Computed values

[HSE06 with r²SCAN's spin-orbit shift] BiITe on WSi2N4: calculated Eg(bottom layer) = 2.73 eV
[r²SCAN+rVV10 shifted to the HSE06 gap] Pa1 Rb2 Se6 Y2 [C2/m, No. 12]: index of refraction at 589 nm for light polarized perpendicular to the ab-plane = 2.14, index of refraction along b at a wavelength of 589 nm = 2.44, refractive index at 589 nm for light polarized along a = 2.44
[r²SCAN+rVV10] Cs3Pb4Cl12 [Im-3]: mean Bader charge on cesium atoms = 0.89 e, mean Bader charge on lead atoms = 1.38 e, mean Bader charge on chlorine atoms = -0.68 e
[r²SCAN+rVV10] C14H11O4Rb [C2/c, No. 15]: mh* along b = 1.3 m_0, effective mass of holes at 4° to the c-axis = 2.7 m_0, effective hole mass along a direction tilted 4° from the normal to the b–c plane = 28 m_0